Ag3Mg7 (C2/m) was studied in r2SCAN, where its colour CIELAB (L*) equals 92, its colour CIELAB (a*) equals 1, its colour CIELAB (b*) equals -1 and its colour CIELAB (C*) equals 2. Ga2AgCa2 (P4/mbm) was studied in r2SCAN, where its colour CIELAB (L*) equals 84, its colour CIELAB (a*) equals 2, its colour CIELAB (b*) equals 3 and its colour CIELAB (C*) equals 4. TaAuS2 (P-6m2) was studied in r2SCAN, where its colour CIELAB (L*) equals 72, its colour CIELAB (a*) equals -7, its colour CIELAB (b*) equals 16 and its colour CIELAB (C*) equals 18. Hf2CaN3 (P63/mmc) was studied in r2SCAN, where its colour CIELAB (L*) equals 52, its colour CIELAB (a*) equals 28, its colour CIELAB (b*) equals 16 and its colour CIELAB (C*) equals 32.